Formula, Space group, Theory, Unscreened plasma energy of free electrons [eV], Least unscreened plasma energy over polarisations [eV], Plasmonic quality −ε1/ε2 at 633 nm, Sunlight absorbed by an opaque piece [%], Daylight through a 10 nm film [%], Width of hyperbolic range [eV]
Mn₂Pt₈P, P4/mmm, r2SCAN meta-GGA, 4.58, 4.27, 0.12, 37, 17, 0.00